Task: estimate the r2SCAN+U result for a random alloy of LuV0.25Co0.75O3 (Pnma).
Answer: mean absolute spin magnetic moment within Co atomic spheres 0.17 μB and mean absolute spin magnetic moment within V atomic spheres 1.25 μB

Task: estimate the r2SCAN+rVV10 result for a random alloy of Mo0.75Mn0.25Te2 (P63/mmc).
Answer: mean absolute spin magnetic moment within Mn atomic spheres 3.16 μB and mean absolute spin magnetic moment within Mo atomic spheres 0.34 μB

Q: What does r2SCAN+U give for a random substitutional alloy of V0.75Cr0.25O2 (Pmma)?
A: The mean absolute spin magnetic moment within Cr atomic spheres is 2.33 μB and the mean absolute spin magnetic moment within V atomic spheres is 0.62 μB.